Computed values

| Crystal | Space group | Functional | Result |
|---|---|---|---|
| KPuO(PO4) | C2/c, no. 15 | r²SCAN | Pu atomic magnetic moment μ(Pu) 3.45 μB |
| Al2CrS4 | Fd-3m, no. 227 | r²SCAN | Al atomic magnetic moment μ(Al) 0.04 μB; Cr atomic magnetic moment μ(Cr) 3.27 μB |
| HfNb2Mn3 | P4/mmm, no. 123 | r²SCAN | Hf atomic magnetic moment μ(Hf) -0.06 μB; Nb atomic magnetic moment μ(Nb) -0.12 μB |
| MnFeCo6 | Amm2, no. 38 | r²SCAN | Mn atomic magnetic moment μ(Mn) 3.37 μB; Fe atomic magnetic moment μ(Fe) 3.00 μB |